Crystal; Space group; Functional; Result
In2Si2O7(0 1 0) slab; P21/c, monoclinic; G₀W₀@r2SCAN, with the vacuum from r2SCAN; "surface quasiparticle ionisation energy (IE) from G_0W_0 9.59 eV; surface electron affinity χ at the G_0W_0 level 3.86 eV"
GaZnIO6(11-22) slab; P312, trigonal; band alignment in G0W0 (on r2SCAN's bands); "surface quasiparticle ionisation energy (IE) from G_0W_0 9.78 eV; EA (G0W0, most stable surface) 7.88 eV"